Computed values

r2SCAN+U predicts that rhodonite (MnSiO3) has a vibrational Helmholtz energy A_vib at 50 K of 84 meV atom⁻¹, a vibrational Helmholtz energy A_vib at 100 K of 83 meV atom⁻¹, a vibrational Helmholtz energy A_vib at 200 K of 74 meV atom⁻¹, a vibrational Helmholtz energy A_vib at 298 K of 60 meV atom⁻¹, a vibrational Helmholtz energy A_vib at 600 K of -17 meV atom⁻¹ and a vibrational Helmholtz energy A_vib at 1000 K of -173 meV atom⁻¹.

r2SCAN+rVV10 predicts that C6H4KN3O3S in P2_12_12_1, no. 19 has a vibrational Helmholtz energy A_vib at 50 K of 165 meV atom⁻¹, a vibrational Helmholtz energy A_vib at 100 K of 164 meV atom⁻¹, a vibrational Helmholtz energy A_vib at 200 K of 156 meV atom⁻¹, a vibrational Helmholtz energy A_vib at 298 K of 145 meV atom⁻¹, a vibrational Helmholtz energy A_vib at 600 K of 85 meV atom⁻¹ and a vibrational Helmholtz energy A_vib at 1000 K of -35 meV atom⁻¹.

r2SCAN+U gives Ni1 O3 Se1 in Pnma, no. 62 a vibrational Helmholtz energy A_vib at 50 K of 67 meV atom⁻¹, a vibrational Helmholtz energy A_vib at 100 K of 66 meV atom⁻¹, a vibrational Helmholtz energy A_vib at 200 K of 58 meV atom⁻¹, a vibrational Helmholtz energy A_vib at 298 K of 42 meV atom⁻¹, a vibrational Helmholtz energy A_vib at 600 K of -43 meV atom⁻¹ and a vibrational Helmholtz energy A_vib at 1000 K of -210 meV atom⁻¹.

r2SCAN+rVV10 predicts that TlBaAsS4 in P21/m has a vibrational Helmholtz energy A_vib at 50 K of 30 meV atom⁻¹, a vibrational Helmholtz energy A_vib at 100 K of 24 meV atom⁻¹, a vibrational Helmholtz energy A_vib at 200 K of -1 meV atom⁻¹, a vibrational Helmholtz energy A_vib at 298 K of -36 meV atom⁻¹, a vibrational Helmholtz energy A_vib at 600 K of -185 meV atom⁻¹ and a vibrational Helmholtz energy A_vib at 1000 K of -443 meV atom⁻¹.

r²SCAN predicts that rhombohedral Ca3SiO5 in R3m, no. 160 has a vibrational Helmholtz energy A_vib at 50 K of 71 meV atom⁻¹, a vibrational Helmholtz energy A_vib at 100 K of 70 meV atom⁻¹, a vibrational Helmholtz energy A_vib at 200 K of 62 meV atom⁻¹, a vibrational Helmholtz energy A_vib at 298 K of 46 meV atom⁻¹, a vibrational Helmholtz energy A_vib at 600 K of -37 meV atom⁻¹ and a vibrational Helmholtz energy A_vib at 1000 K of -202 meV atom⁻¹.

r2SCAN+rVV10 predicts that Al1 Sb3 Sr3 in Cmce, no. 64 has a vibrational Helmholtz energy A_vib at 50 K of 22 meV atom⁻¹, a vibrational Helmholtz energy A_vib at 100 K of 15 meV atom⁻¹, a vibrational Helmholtz energy A_vib at 200 K of -12 meV atom⁻¹, a vibrational Helmholtz energy A_vib at 298 K of -50 meV atom⁻¹, a vibrational Helmholtz energy A_vib at 600 K of -212 meV atom⁻¹ and a vibrational Helmholtz energy A_vib at 1000 K of -486 meV atom⁻¹.

r²SCAN predicts that Cs3 Na1 Pb4 in Cmcm, no. 63 has a vibrational Helmholtz energy A_vib at 50 K of 8 meV atom⁻¹, a vibrational Helmholtz energy A_vib at 100 K of -6 meV atom⁻¹, a vibrational Helmholtz energy A_vib at 200 K of -50 meV atom⁻¹, a vibrational Helmholtz energy A_vib at 298 K of -106 meV atom⁻¹, a vibrational Helmholtz energy A_vib at 600 K of -323 meV atom⁻¹ and a vibrational Helmholtz energy A_vib at 1000 K of -670 meV atom⁻¹.

r²SCAN gives Ba4 La2 O12 Ru1 Sb1 in C2/m, no. 12 a vibrational Helmholtz energy A_vib at 50 K of 50 meV atom⁻¹, a vibrational Helmholtz energy A_vib at 100 K of 47 meV atom⁻¹, a vibrational Helmholtz energy A_vib at 200 K of 32 meV atom⁻¹, a vibrational Helmholtz energy A_vib at 298 K of 9 meV atom⁻¹, a vibrational Helmholtz energy A_vib at 600 K of -102 meV atom⁻¹ and a vibrational Helmholtz energy A_vib at 1000 K of -307 meV atom⁻¹.